First-principles data

- Er3GaO (space group Pm-3m): PBEsol unit-cell volume (Z = 1) 100.3 Å³, volume per atom 20.07 Å³
- HfIr (space group No. 123): HSEsol unit-cell volume 33.76 Å³, number of atoms in the cell 2
- V$_{6}$PtNi (space group No. 200): HSE06 unit-cell volume 103.4 Å³, number of atoms in the cell 8
- HfTi4N5 (space group Immm): GFN1-xTB (tight binding) unit-cell volume 186.9 Å³, number of formula units Z 2
- NaZnGa$_{8}$ (space group No. 12): PET-MAD-S 1.6 (machine-learned potential) unit-cell volume 389.2 Å³, number of atoms in the cell 20, volume per atom 19.46 Å³
- TaSi2C3 (space group Cm): PET-OMat-S (machine-learned potential) unit-cell volume 302.5 Å³, number of atoms in the cell 24
- PdSbTe (space group P213): r2SCAN+rVV10 unit-cell volume 284.5 Å³, number of atoms in the cell 12, volume per atom 23.71 Å³
- CuSnSiP3 (space group Cm): PET-OMat-S (machine-learned potential) unit-cell volume 491.2 Å³, number of atoms in the cell 24